Computed values

Calculations on cubic Mg2PdAg (space group Fm-3m, cubic) with r2SCAN+rVV10 yield a unit cell volume (16 atoms) of 265.5 Å³.
Calculations on tetragonal MgCdPb2N4 (space group I-4, tetragonal) with LDA yield a unit cell volume of 244.2 Å³ and a number of formula units Z of 2.
With r²SCAN, we obtain for Ti3In (space group Pm-3m) a unit cell volume of 74.76 Å³ and a number of atoms in the cell of 4.
With vdW-DF-cx, we obtain for tetragonal Mg4IrCu (space group I422, tetragonal) a conventional cell volume of 216.8 Å³, a number of atoms in the cell of 12 and a volume per atom of 18.07 Å³.
Calculations on CoPt2Ni3 (space group Cm) with r²SCAN yield a conventional cell volume (12 atoms) of 150.3 Å³.
With HSE06, we obtain for hexagonal HfPtZn (space group P-62m, hexagonal) a cell volume (9 atoms) of 154.9 Å³.
Calculations on trigonal Pb3MnBi2O9 (space group P-3m1, trigonal) with TM yield a unit cell volume of 215.7 Å³, a number of formula units Z of 1 and a volume per atom of 14.38 Å³.
With TM, we obtain for rhombohedral Ba3SeO6 (space group R-3, rhombohedral) a unit-cell volume (hexagonal axes, 30 atoms) of 473.2 Å³.